Simulation summary

NaBa3S3Cl (R3m) by r²SCAN => cell volume (hexagonal axes) 791.8 Å³, number of atoms in the cell 24
Ta2Ni4AlGe5 (I4/mmm) by GGA-PBEsol => cell volume 326.3 Å³, number of atoms in the cell 24
barium copper sulfur fluoride (P4/nmm) by r2SCAN+rVV10 => cell volume 149.3 Å³, number of atoms in the cell 8
Hf2CN (R-3m) by r²SCAN => cell volume (hexagonal axes, 12 atoms) 144.7 Å³, volume per atom 12.06 Å³